Bi2TeO5 [P21/c] / r2SCAN shifted to the HSE06 gap / photon energy hν at the 1 per micron onset of direct absorption: 3.27 eV / calculated blueshift of the absorption onset from the bandgap: 0.14 eV / photon energy hν at the 10 per micron onset of direct absorption: 3.46 eV / absorption coefficient at 589 nm from direct transitions: 0.00 per μm / ideal PCE at 0.5 μm absorber thickness (direct transitions only): 2.5 %